Computed values

crystal; space group; method; remark; result
CsK2Au3Bi2; R-3m; PBE; -; total spin moment per formula unit 0.00 μB
LuCoC2; Amm2; OFR2; -; net magnetic moment 0.00 μB per formula unit
hexagonal Sr3GaN3; P63/m; r2SCAN; -; magnetic moment 0.00 μB/formula unit
trigonal FrMo(SO4)2; P-3; r2SCAN+U; -; total magnetic moment 3.0 μB/formula unit
monoclinic Mn4AlSnGe; C2/m; r2SCAN; the magnetic order is undecided; total magnetic moment 0.00 μB per formula unit
monoclinic Ta12MoO33; C2; r2SCAN+rVV10; -; net magnetic moment 0.00 μB per formula unit
monoclinic NiTi4O4(PO4)4; P21/c; r2SCAN+U; -; net moment 4.00 μB/formula unit
L10 NiPd; -; PBEsol; -; magnetic moment 1.08 μB per formula unit
trigonal AgNiRhCl6; P-31m; M05-2X; another spin order may be lower; net magnetic moment 2.00 μB per formula unit
rhombohedral Ag2Cd3Cl8; R-3m; r2SCAN+rVV10; -; net magnetic moment 0.00 μB/formula unit
Ca2AcPtGe2; Pnma; r2SCAN; -; total spin moment per formula unit 0.00 μB
cubic CeRh3; Pm-3m; BLYP; -; magnetic moment 0.00 μB/formula unit